{"compound": "GeSi7", "space_group": "Pm", "method": "DFT (r2SCAN)", "cell volume V (8 atoms) [Å³]": 163.1}
{"compound": "MnO4Zn3", "space_group": "P-43m", "method": "DFT (LDA)", "unit cell volume [Å³]": 93.15, "number of atoms in the cell": 8, "volume per atom [Å³]": 11.64}